According to DFT (PBEsol), Cd2 Hg1 S4 Zn1 (P3m1) (remark: doubtful) has a ⟨ε∞⟩ of 7.407 and a long-wavelength refractive index n∞ averaged over polarisation directions of 2.722.
According to DFT (PBEsol), K2 Se1 Sn1 Te1 (P21/m) (remark: doubtful) has a ⟨ε∞⟩ of 6.801 and a long-wavelength refractive index n∞ averaged over polarisation directions of 2.608.
At the DFT (PBEsol) level, La3Au3Bi2SbH3 (R3) (remark: doubtful) shows a ⟨ε∞⟩ of 29.38 and a long-wavelength refractive index n∞ averaged over polarisation directions of 5.421.
According to AM05, NaYO2 (P63/mmc) has a ⟨ε∞⟩ of 3.583, a long-wavelength refractive index n∞ averaged over polarisation directions of 1.893 and a linear birefringence (e-ray index minus o-ray index) of -0.236.